Computed values

C5FeSe5 (C2/c) was studied in rev-vdW-DF2, where its computed E_gap equals 1.51 eV. Within r2SCAN+rVV10, C3H12Li2N6O7S (C2/c) is found to have a band gap pressure coefficient of 134 meV/GPa, a computed V(dE_g/dV) of -3.36 eV, a computed logarithmic volume derivative of the minimum direct bandgap of -3.43 eV and a bulk modulus (K) of 25.1 GPa. Ag2O3 (Fdd2) was studied in HSE06 hybrid DFT, where its computed E_gap equals 1.75 eV. Within r2SCAN meta-GGA, Pd2PtAg9 (P4/mmm) is found to have a plasma energy ħω_p of 6.80 eV, a root-mean-square Fermi velocity of 9.77 ×10⁵ m/s, a ρ_0 × λ of 11.2 ×10⁻¹⁶ Ω m², an ω_p,min of 6.75 eV, a largest intraband plasma frequency of 6.90 eV and a ρλ product along the best axis of 10.8 ×10⁻¹⁶ Ω m². BiSnS2Cl (C2/m) was studied in r2SCAN+rVV10 shifted to the HSE06 gap, where its long-wavelength limit of the optical refractive index n_∞ equals 3.26, its optical permittivity ε_opt equals 10.6, its index of refraction at 589 nm equals 3.84, its static electronic birefringence equals 0.566, its birefringence Δn at 589 nm equals 0.950 and its direct absorption onset at α = 1 μm⁻¹ equals 1.40 eV. RhGaS (Pmn21) was studied in r2SCAN meta-GGA (remark: without LO-TO splitting), where its highest-frequency Γ mode without LO–TO splitting equals 399 cm-1. Within r2SCAN meta-GGA, BaCa2WN4 (Pbca) is found to have a volume of 17.5 Å3/atom. Within HSE06 hybrid DFT, substitutional O on the F site (O_F) in rhombohedral AlF3 is found to have a ZPL (e⁻ capture at q = 0) of 5.33 eV, a lattice relaxation energy for electron capture by the 0 charge state of 2.07 eV, a mean energy of the phonons coupled to electron capture by a center of charge 0 of 71 meV, a lower-bound estimate of the Huang–Rhys parameter S for electron trapping in charge state 0 of 29.0, a classical NMP barrier (e⁻ capture, initial charge state 0) of 1.28 eV and a peak emission energy E_em for electron capture at charge 0 (if radiative) of 3.26 eV. MgRhPdSn (F-43m) was studied in r2SCAN meta-GGA, where its shear modulus G equals 29.7 GPa, its Young's modulus of elasticity equals 83.4 GPa, its Poisson's ratio σ equals 0.40, its density equals 9.08 g cm⁻³, its bulk modulus (K) equals 145 GPa and its universal anisotropy equals 20. Within Hartree-Fock, MgAl2Se4 (I-4) is found to have a min. optical phonon freq. at Γ (imag. as negative) of 92.64 cm-1. RhPt2Zn (Cmmm) was studied in r2SCAN meta-GGA, where its Fermi-level density of states equals 0.73 per eV per atom. ScB12 (Fm-3m) was studied in r2SCAN meta-GGA, where its electron occupation of the 3d subshell per scandium atom equals 1.6, its occupied Sc 3d band center relative to the Fermi level equals -3.49 eV, its electron occupation of the 2p subshell per boron atom equals 2.4 and its occupied B 2p band center relative to the Fermi level equals -5.30 eV. Within r2SCAN meta-GGA, Sr2CaLaIr (P4/mmm) is found to have a Fermi-level density of states of 0.70 per eV per atom. Interstitial N paired with substitutional As on the N site (N_i–As_N) in wurtzite GaN was studied in r2SCAN meta-GGA, where its (+1/0) defect level above the top of the valence band equals 1.27 eV. HfZrCu2Ga2 (P-6m2) (2 + 2 superlattice) was studied in DFT (PBEsol), where its bulk modulus equals 137 GPa. Within r2SCAN meta-GGA, Y3Pt2Au (P4/mmm) is found to have a shear modulus G of 37.4 GPa, a Young's modulus of elasticity of 101 GPa, a Poisson's ratio σ of 0.35, a density of 10.9 g cm⁻³, a bulk modulus (K) of 111 GPa and a universal anisotropy of 0.02.